Formula & Space group & Case & Theory & Remark & Result & measured \\
\hline
Ti$_{3}$Mo$_{2}$Ga & Cmmm, #65 & - & DFT (r2SCAN) & - & ρλ along the worst axis 16.5 ×10⁻¹⁶ Ω m² & - \\
NiIr & Pnma, #62 & - & DFT (r2SCAN) & - & ρλ along the worst axis 13.3 ×10⁻¹⁶ Ω m²; transport spin polarisation 4 % & - \\
yttrium platinum antimonide (YPtSb) & F$\bar{4}$3m, #216 & yttrium vacancy, under the most favorable growth conditions for the defect & r2SCAN with HSE06 band edges & - & charge-state 0 formation energy (E$_{F}$ at the VB maximum) 2.21 eV; charge-state -1 formation energy (E$_{F}$ at the VB maximum) 2.23 eV; charge-state -2 formation energy (E$_{F}$ at the VB maximum) 2.27 eV; charge-state -3 formation energy (E$_{F}$ at the VB maximum) 2.38 eV & - \\
TiTc3O12 & Im-3m & - & DFT (r2SCAN) & - & magnetization M 0.00 μB per atom & - \\
ordered Zr$_{0.5}$Ti$_{0.5}$Rh & P4/mmm, #123 & - & DFT (r2SCAN) & - & ε$_{1}$ at 633 nm -1.8; Im(ε) at 633 nm 22 & - \\
Na$_{14}$Mg$_{2}$Te$_{9}$ & P$\bar{3}$, #147 & iodine-on-tellurium substitution, lattice site 1a (0 0 0), growth environment most favourable for its incorporation & r2SCAN+rVV10 with HSE06 band edges & - & charge-state +1 formation energy (E$_{F}$ at the VB maximum) -1.56 eV; charge-state 0 formation energy (E$_{F}$ at the VB maximum) 1.39 eV & - \\
Sc4Mo4B5C & P1 & - & hybrid DFT (HSE06) & - & calculated energy band gap 0.00 eV & - \\
Mg2Pd9Bi & P4/mmm & - & DFT (r2SCAN) & - & ρλ along the worst axis 14.1 ×10⁻¹⁶ Ω m² & - \\
BaMg2AgAu4 & R-3m & - & DFT (r2SCAN) & - & ε$_{1}$ at 633 nm -14; Im(ε) at 633 nm 22 & - \\
GeAsSe & Pnna, #52 & bromine-on-selenium substitution, under the most favorable growth conditions for the defect & r2SCAN+rVV10 with HSE06 band edges & further charges may be stable & formation energy ΔE$_{f}$ with the Fermi level at the center of the bandgap 1.14 eV & - \\
Ni3AgInBi & P-6m2 & - & DFT (r2SCAN) & - & density of electronic states g(E) within roughly 0.2 eV on either side of the Fermi level 0.541 states/eV per atom & - \\
KZnGa$_{2}$Si$_{2}$AsSe$_{2}$ & P3m1, #156 & temperature: 300 & Boltzmann equation in PET-MAD, on a structure that the potential relaxed and DFT didn't & - & MLIP-BTE ⟨κ$_{lat}$⟩ at 300 K 5.43 W m⁻¹ K⁻¹; lattice thermal conductivity along the most conductive direction at 300 K from the Boltzmann transport equation with a machine-learned potential 7.27 W m⁻¹ K⁻¹; Boltzmann-transport lattice thermal conductivity κ$_{l}$ along the poorest-conducting direction at 300 K from a machine-learned force field 1.76 W m⁻¹ K⁻¹; ratio of largest to smallest principal lattice thermal conductivity at 300 K from the phonon Boltzmann equation with a machine-learnt potential 4.13; direction-averaged LTC in the isotopically pure limit at 300 K (MLP-based phonon BTE) 5.67 W m⁻¹ K⁻¹; average phonon broadening relative to mode frequency at 300 K from the BTE with a machine-learning force field 1.08 % & - \\
Ca2Cu3ZnGa4 & P-4m2 & - & DFT (r2SCAN) & - & magnitude of e²qQ/h at the Zn site 1.75 MHz; highest Zn NQR frequency 0.526 MHz & - \\
LaNi$_{4}$Ge & Cmmm, #65 & - & PET-OMat-S (machine-learned potential) & - & lowest optical phonon frequency at Γ (imaginary shown as negative) 91.95 cm^-1 & - \\
KYHf3CN4 & P63mc & (21-30) surface & DFT (r2SCAN) & - & work function 2.79 eV & - \\
Ca2ScUS6 & P21/c & - & DFT (r2SCAN) & - & energy above the ground-state hull 26 meV/atom; E$_{coh}$ per atom 5.20 eV/atom; theoretical density 4.00 g/cm³; formation energy per atom including spin-orbit coupling -2.076 eV/atom & - \\
Ac2AsH2I & P-3m1 & - & DFT (r2SCAN) & - & density-of-states mass of conduction electrons 2.1 m0; N$_{C}$ (300 K) 7.4e+19 cm^-3; energy offset of the second conduction band from the first 0.60 eV; hole mass 0.52 m0; hole density-of-states effective mass 1.3 m0; hole effective density of states (Nv) at 300 K 3.6e+19 cm^-3 & - \\
LiAl(N3)N & Pmn21 & - & r2SCAN+rVV10 & - & magnetization M 0.00 μB per atom & - \\
non-crystalline 86.4SiO$_{2}$–13.6Na$_{2}$O (mol%) & - & - & r2SCAN+rVV10 & a learned potential made the glass & density (d) 2.319 g/cm³; modulus of elasticity 59.9 GPa; ⟨CN_cation⟩ 4.25; bond length (mean) 1.850 angstrom; E$_{form}$ -2.87 eV/atom & - \\
Mg$_{2}$PdAg & P4/mmm, #123 & - & SCAN+rVV10 & - & V/N 16.3 A^3/atom & - \\
NaI & Fm-3m & - & hybrid DFT (HSE06) & - & Debye temperature (Θ$_{D}$) 160 K & Debye temperature 167 K (NaCl structure, 298 K, from elastic constants, from room-temperature elastic constants) \\
LaSb$_{3}$ & Pm$\bar{3}$m, #221 & - & r2SCAN+rVV10 & - & La 5d partial density of states at the Fermi level per eV per La atom 0.36; La 4f partial density of states at the Fermi level per eV per La atom 0.16; Sb 5s partial density of states at the Fermi level per eV per Sb atom 0.045; Sb 5p partial density of states at the Fermi level per eV per Sb atom 0.49 & - \\
MnFe$_{8}$ & I4/mmm, #139 & (110)-oriented surface & DFT (r2SCAN) & - & work function 4.64 eV & - \\
Nb3Al2C & P4132 & Pb substituting for Nb, 1 in 24 & hybrid DFT (HSE06) & doubtful: it includes the strain energy of another functional's geometry & substitutional energy 5.04 eV & - \\